compound, space group, functional, ρ [g/cm3], decomposition energy (negative if stable) [meV atom⁻¹], atomization energy per atom [eV per atom]
Ba2Zr3S8, C2/m, r2SCAN+rVV10, 3.76, 52, 5.62
Al3Ga2Sb5, Imm2, r2SCAN+rVV10, 4.77, 2, 3.35